- IrRh2P3I5Cl (Cm, monoclinic): DFT (LDA) conventional cell volume 569.4 Å³, number of atoms in the cell 24
- MgSi4C4 (P63/mmc, hexagonal): DFT-HSE06 unit cell volume 194.2 Å³, number of formula units Z 2, volume per atom 10.79 Å³